First-principles data

GeSi3 in R3m was studied in PBEsol, where its cell volume (hexagonal axes) equals 495.5 Å³ and its number of atoms in the cell equals 24. Li8ZrO6 in R-3 was studied in SevenNet-l3i5+D3(BJ) (machine-learned potential), where its cell volume (hexagonal axes) equals 396.4 Å³ and its number of formula units Z equals 3.